First-principles data

| Formula | Symmetry | Case | Theory | Remark | Result |
|---|---|---|---|---|---|
| SiSeS | Ima2 | holes | r2SCAN+SOC | - | absolute Seebeck coefficient S(T = 300 K) at doping level N = 1e+18 cm⁻³ 641 uV/K; absolute Seebeck coefficient S(T = 300 K) at doping level N = 1e+19 cm⁻³ 443 uV/K; absolute Seebeck coefficient S(T = 300 K) at doping level N = 1e+20 cm⁻³ 253 uV/K; absolute Seebeck coefficient S(T = 300 K) at doping level N = 1e+21 cm⁻³ 87 uV/K |
| trigonal TiSi3C4 | P3m1 | uniaxial strain ε = +1.6% along [0001] | r2SCAN | - | lowest q = 0 optical phonon frequency ν_opt (minus sign if imaginary) 116.4 cm-1; Tr(κL)/3 at 300 K 133.4 W/(m·K); κL (⊥ c, 300 K) 175.0 W/(m·K); κL,c(300 K) 50.11 W/(m·K); isotopically pure lattice thermal conductivity κ_pure at 300 K, averaged over x, y and z 150.3 W/(m·K) |
| film of AlTaO4(010) on InAs(110) | - | - | r2SCAN+rVV10 with HSE06 band edges | - | valence band lineup (film measured from the substrate) -2.55 eV; conduction band lineup (film measured from the substrate) 2.15 eV |
| rhombohedral LiSc2NbO6 | R3 | neutral Sc-site vacancy (VSc) (site 2 of 2), 40-atom supercell, elemental reference states | HSE06 | - | E_form 14.24 eV |
| half-Heusler TiPtSn | - | - | r2SCAN shifted to the HSE06 gap | - | refractive index in the long-wavelength limit 4.03; high-frequency dielectric constant 16.3; index of refraction at 589 nm 5.76; direct absorption onset at α = 1 μm⁻¹ 2.18 eV; calculated absorption onset relative to the band gap 0.87 eV; direct absorption onset at α = 10 μm⁻¹ 2.24 eV |
| Y2Co2RhSi | C2/m | - | r2SCAN | without LO-TO splitting | highest phonon wavenumber at q = 0 (without LO–TO splitting) 327 cm-1 |
| tetragonal ZrO2(001) on a GeAsSe(001) substrate | - | - | r2SCAN+rVV10 | - | separation work 0.472 J/m^2; d_min (film–substrate) 3.00 Å; interface dipole (ID) 0.840 eV |
| orthorhombic PtBi2 | Pnnm | (110) surface plane, 8.6 Å thick | v2-sregTM | - | E_vac − EF 4.22 eV |
| tetragonal CoPtSnO6 | P42nm | - | r2SCAN+U | - | avg. Bader charge (Co) 1.79 e; avg. Bader charge (Pt) 1.89 e; avg. Bader charge (Sn) 2.59 e; avg. Bader charge (O) -1.04 e |
| monoclinic V2SeS3 | Pm | - | r2SCAN+SOC | - | anisotropy constant K 0.19 MJ/m³; magnetic anisotropy energy (MAE) 0.064 meV per magnetic atom; magnetic anisotropy field HK 2.2 T; magnetic hardness parameter 2.22; upper limit of the energy product 9 kJ/m³; spin magnetisation 0.22 T |
| cubic La6Pd13Zn4 | Im-3m | - | r2SCAN | - | magnitude of CQ(Zn) 24.6 MHz; highest NQR transition frequency for Zn 7.37 MHz |
| C14 HfAl2 | P63/mmc | hole-type charge carriers | HSE06+SOC | - | absolute Seebeck coefficient S(T = 300 K) at doping level N = 1e+18 cm⁻³ -9 uV/K; absolute Seebeck coefficient S(T = 300 K) at doping level N = 1e+19 cm⁻³ -9 uV/K; absolute Seebeck coefficient S(T = 300 K) at doping level N = 1e+21 cm⁻³ 38 uV/K |